Simulation summary

When Ti2Ca3Si3O12 (space group Ia-3d) is calculated with r2SCAN+U, the Ti quadrupolar coupling constant C_Q (absolute value) is 44.1 MHz, the highest nuclear quadrupole resonance frequency of titanium is 9.45 MHz, the zz component of the Si electric-field-gradient tensor in its principal axis system is -1.48 ×10²¹ V/m², the asymmetry parameter η of the Si EFG tensor is 0.00, the zz component of the O electric-field-gradient tensor in its principal axis system is 5.57 ×10²¹ V/m² and the asymmetry parameter η of the O EFG tensor is 0.32. We ran HSE06 on a RbBF4(100) slab (space group Pnma) (Rb-terminated, with F beneath, from the bulk band edges) and found that its surface ionization potential is 9.61 eV.